First-principles data

CuAu2Sb4 (space group No. 166) / HSE06 hybrid DFT / heat of formation 0.05 eV atom⁻¹